Sr3Mg5Zn6 [Immm] by r²SCAN (remark: metallic, and in good metals electrons carry most of the heat) → bulk/shear modulus ratio 1.54, speed of longitudinal sound waves 4.27 km/s, shear wave velocity 2.52 km/s, average sound speed v_avg 2.79 km/s, Debye temperature (ΘD) 289 K, minimal lattice thermal conductivity (k_min) 0.63 W m⁻¹ K⁻¹
CaPd(PO4)2 [#147] by r²SCAN → bulk/shear modulus ratio 1.77, speed of longitudinal sound waves 5.59 km/s, shear wave velocity 3.17 km/s, average sound speed v_avg 3.53 km/s, Debye temperature (ΘD) 466 K, minimal lattice thermal conductivity (k_min) 1.3 W m⁻¹ K⁻¹
Y4PtTe2Se [#10] by r2SCAN+rVV10 (remark: metallic, and in good metals electrons carry most of the heat) → bulk/shear modulus ratio 1.85, speed of longitudinal sound waves 4.10 km/s, shear wave velocity 2.29 km/s, average sound speed v_avg 2.55 km/s, Debye temperature (ΘD) 254 K, minimal lattice thermal conductivity (k_min) 0.54 W m⁻¹ K⁻¹
AgIn4AlTe8 [P-42m] by r2SCAN+rVV10 → bulk/shear modulus ratio 2.03, speed of longitudinal sound waves 2.97 km/s, shear wave velocity 1.62 km/s, average sound speed v_avg 1.81 km/s, Debye temperature (ΘD) 166 K, minimal lattice thermal conductivity (k_min) 0.33 W m⁻¹ K⁻¹
scandium ruthenium boride ScRu4B4 [#142] by r²SCAN (remark: metallic, and in good metals electrons carry most of the heat) → bulk/shear modulus ratio 2.63, speed of longitudinal sound waves 7.00 km/s, shear wave velocity 3.52 km/s, average sound speed v_avg 3.95 km/s, Debye temperature (ΘD) 526 K, minimal lattice thermal conductivity (k_min) 1.6 W m⁻¹ K⁻¹
barium magnesium copper germanide BaMgCuGe2 [#119] by r²SCAN (remark: metallic, and in good metals electrons carry most of the heat) → bulk/shear modulus ratio 1.44, speed of longitudinal sound waves 4.51 km/s, shear wave velocity 2.71 km/s, average sound speed v_avg 3.00 km/s, Debye temperature (ΘD) 318 K, minimal lattice thermal conductivity (k_min) 0.70 W m⁻¹ K⁻¹
iron cobalt arsenide Fe3CoAs4 [#6] by r²SCAN (remark: metallic, and in good metals electrons carry most of the heat) → bulk/shear modulus ratio 1.16, speed of longitudinal sound waves 5.08 km/s, shear wave velocity 3.22 km/s, average sound speed v_avg 3.54 km/s, Debye temperature (ΘD) 438 K, minimal lattice thermal conductivity (k_min) 1.1 W m⁻¹ K⁻¹
ErPS4 [#142] by r²SCAN → bulk/shear modulus ratio 1.78, speed of longitudinal sound waves 4.52 km/s, shear wave velocity 2.56 km/s, average sound speed v_avg 2.84 km/s, Debye temperature (ΘD) 300 K, minimal lattice thermal conductivity (k_min) 0.67 W m⁻¹ K⁻¹
YIr2GeSi [#129] by r²SCAN (remark: metallic, and in good metals electrons carry most of the heat) → bulk/shear modulus ratio 2.76, speed of longitudinal sound waves 4.97 km/s, shear wave velocity 2.46 km/s, average sound speed v_avg 2.76 km/s, Debye temperature (ΘD) 319 K, minimal lattice thermal conductivity (k_min) 0.83 W m⁻¹ K⁻¹
Cs2MnP2Se6 [#14] by r2SCAN+rVV10 → bulk/shear modulus ratio 2.13, speed of longitudinal sound waves 2.67 km/s, shear wave velocity 1.43 km/s, average sound speed v_avg 1.60 km/s, Debye temperature (ΘD) 154 K, minimal lattice thermal conductivity (k_min) 0.32 W m⁻¹ K⁻¹
Cu2Zn intermetallic [#65] by r²SCAN (remark: metallic, and in good metals electrons carry most of the heat) → bulk/shear modulus ratio 2.97, speed of longitudinal sound waves 4.85 km/s, shear wave velocity 2.34 km/s, average sound speed v_avg 2.63 km/s, Debye temperature (ΘD) 341 K, minimal lattice thermal conductivity (k_min) 1.0 W m⁻¹ K⁻¹
BiIrS [Pca21] by r²SCAN → bulk/shear modulus ratio 1.68, speed of longitudinal sound waves 4.53 km/s, shear wave velocity 2.61 km/s, average sound speed v_avg 2.90 km/s, Debye temperature (ΘD) 319 K, minimal lattice thermal conductivity (k_min) 0.74 W m⁻¹ K⁻¹
SrSiO3 [#33] by r²SCAN → bulk/shear modulus ratio 2.84, speed of longitudinal sound waves 5.39 km/s, shear wave velocity 2.64 km/s, average sound speed v_avg 2.96 km/s, Debye temperature (ΘD) 342 K, minimal lattice thermal conductivity (k_min) 0.89 W m⁻¹ K⁻¹
HF [#63] by r2SCAN+rVV10 → bulk/shear modulus ratio 1.92, speed of longitudinal sound waves 3.96 km/s, shear wave velocity 2.20 km/s, average sound speed v_avg 2.45 km/s, Debye temperature (ΘD) 360 K, minimal lattice thermal conductivity (k_min) 1.1 W m⁻¹ K⁻¹; vs measured: HF (solid, Cmc21): Debye temperature 177 K (calorimetric, from low-temperature heat capacity)
W3BC [Cmcm] by r²SCAN (remark: metallic, and in good metals electrons carry most of the heat) → bulk/shear modulus ratio 2.03, speed of longitudinal sound waves 5.98 km/s, shear wave velocity 3.26 km/s, average sound speed v_avg 3.63 km/s, Debye temperature (ΘD) 478 K, minimal lattice thermal conductivity (k_min) 1.4 W m⁻¹ K⁻¹
Zr3SiO [#63] by r²SCAN (remark: metallic, and in good metals electrons carry most of the heat) → bulk/shear modulus ratio 1.75, speed of longitudinal sound waves 6.69 km/s, shear wave velocity 3.81 km/s, average sound speed v_avg 4.23 km/s, Debye temperature (ΘD) 495 K, minimal lattice thermal conductivity (k_min) 1.2 W m⁻¹ K⁻¹
La3Pt4Ga7 intermetallic [#12] by r²SCAN (remark: metallic, and in good metals electrons carry most of the heat) → bulk/shear modulus ratio 3.23, speed of longitudinal sound waves 3.76 km/s, shear wave velocity 1.76 km/s, average sound speed v_avg 1.98 km/s, Debye temperature (ΘD) 219 K, minimal lattice thermal conductivity (k_min) 0.56 W m⁻¹ K⁻¹
SrIrTeO6 [#149] by r²SCAN → bulk/shear modulus ratio 2.29, speed of longitudinal sound waves 5.06 km/s, shear wave velocity 2.66 km/s, average sound speed v_avg 2.97 km/s, Debye temperature (ΘD) 365 K, minimal lattice thermal conductivity (k_min) 0.98 W m⁻¹ K⁻¹
YMg2Pt intermetallic [#63] by r²SCAN (remark: metallic, and in good metals electrons carry most of the heat) → bulk/shear modulus ratio 2.26, speed of longitudinal sound waves 4.27 km/s, shear wave velocity 2.25 km/s, average sound speed v_avg 2.52 km/s, Debye temperature (ΘD) 268 K, minimal lattice thermal conductivity (k_min) 0.63 W m⁻¹ K⁻¹
bilayer manganite Sr2LaMn2O7 by r2SCAN+U (remark: metallic, and in good metals electrons carry most of the heat) → bulk/shear modulus ratio 1.75, speed of longitudinal sound waves 6.75 km/s, shear wave velocity 3.84 km/s, average sound speed v_avg 4.27 km/s, Debye temperature (ΘD) 548 K, minimal lattice thermal conductivity (k_min) 1.5 W m⁻¹ K⁻¹
ZnSbF5 [#15] by r²SCAN → bulk/shear modulus ratio 2.66, speed of longitudinal sound waves 3.71 km/s, shear wave velocity 1.86 km/s, average sound speed v_avg 2.08 km/s, Debye temperature (ΘD) 253 K, minimal lattice thermal conductivity (k_min) 0.69 W m⁻¹ K⁻¹
tantalum cobalt nitride Ta3Co3N [#227] by r²SCAN (remark: metallic, and in good metals electrons carry most of the heat) → bulk/shear modulus ratio 2.56, speed of longitudinal sound waves 5.20 km/s, shear wave velocity 2.64 km/s, average sound speed v_avg 2.96 km/s, Debye temperature (ΘD) 377 K, minimal lattice thermal conductivity (k_min) 1.1 W m⁻¹ K⁻¹
Pt9AuAl2 intermetallic [#123] by r²SCAN (remark: metallic, and in good metals electrons carry most of the heat) → bulk/shear modulus ratio 3.50, speed of longitudinal sound waves 4.26 km/s, shear wave velocity 1.94 km/s, average sound speed v_avg 2.18 km/s, Debye temperature (ΘD) 263 K, minimal lattice thermal conductivity (k_min) 0.74 W m⁻¹ K⁻¹
C8H8AgF3N4O3S [#2] by r2SCAN+rVV10 → bulk/shear modulus ratio 2.33, speed of longitudinal sound waves 3.39 km/s, shear wave velocity 1.77 km/s, average sound speed v_avg 1.98 km/s, Debye temperature (ΘD) 272 K, minimal lattice thermal conductivity (k_min) 0.82 W m⁻¹ K⁻¹
Sr4Ca8Mg intermetallic [#12] by r²SCAN (remark: metallic, and in good metals electrons carry most of the heat) → bulk/shear modulus ratio 2.12, speed of longitudinal sound waves 3.65 km/s, shear wave velocity 1.97 km/s, average sound speed v_avg 2.20 km/s, Debye temperature (ΘD) 183 K, minimal lattice thermal conductivity (k_min) 0.33 W m⁻¹ K⁻¹
Mg3Ni2Pd [P4/mmm] by r²SCAN (remark: metallic, and in good metals electrons carry most of the heat) → bulk/shear modulus ratio 2.09, speed of longitudinal sound waves 5.32 km/s, shear wave velocity 2.88 km/s, average sound speed v_avg 3.21 km/s, Debye temperature (ΘD) 393 K, minimal lattice thermal conductivity (k_min) 1.0 W m⁻¹ K⁻¹
barium gold germanide Ba3Au4Ge2 [#12] by r²SCAN (remark: metallic, and in good metals electrons carry most of the heat) → bulk/shear modulus ratio 2.70, speed of longitudinal sound waves 3.02 km/s, shear wave velocity 1.51 km/s, average sound speed v_avg 1.69 km/s, Debye temperature (ΘD) 165 K, minimal lattice thermal conductivity (k_min) 0.36 W m⁻¹ K⁻¹
Mg4SnSi [P4/mmm] by r²SCAN → bulk/shear modulus ratio 1.21, speed of longitudinal sound waves 6.13 km/s, shear wave velocity 3.85 km/s, average sound speed v_avg 4.24 km/s, Debye temperature (ΘD) 441 K, minimal lattice thermal conductivity (k_min) 0.94 W m⁻¹ K⁻¹; vs measured: Mg2Si0.5Sn0.5 (alloy, Fm-3m): Debye temperature 262 K (polycrystal, calorimetric, Sb-doped; from T3 term counting one oscillator per formula unit, low-temperature heat capacity)
manganese nickel phosphide Mn6Ni16P7 [#225] by r²SCAN (remark: metallic, and in good metals electrons carry most of the heat) → bulk/shear modulus ratio 1.94, speed of longitudinal sound waves 6.60 km/s, shear wave velocity 3.64 km/s, average sound speed v_avg 4.06 km/s, Debye temperature (ΘD) 540 K, minimal lattice thermal conductivity (k_min) 1.5 W m⁻¹ K⁻¹
bismuth magnesium telluride Bi4MgTe7 [#164] by r2SCAN+rVV10 → bulk/shear modulus ratio 1.67, speed of longitudinal sound waves 2.78 km/s, shear wave velocity 1.61 km/s, average sound speed v_avg 1.78 km/s, Debye temperature (ΘD) 165 K, minimal lattice thermal conductivity (k_min) 0.32 W m⁻¹ K⁻¹
La4YIn [P21/m] by r²SCAN (remark: metallic, and in good metals electrons carry most of the heat) → bulk/shear modulus ratio 1.89, speed of longitudinal sound waves 3.01 km/s, shear wave velocity 1.68 km/s, average sound speed v_avg 1.87 km/s, Debye temperature (ΘD) 173 K, minimal lattice thermal conductivity (k_min) 0.34 W m⁻¹ K⁻¹
calcium platinum rhodium oxide CaPtRhO6 [#163] by r²SCAN → bulk/shear modulus ratio 2.33, speed of longitudinal sound waves 5.24 km/s, shear wave velocity 2.74 km/s, average sound speed v_avg 3.06 km/s, Debye temperature (ΘD) 390 K, minimal lattice thermal conductivity (k_min) 1.1 W m⁻¹ K⁻¹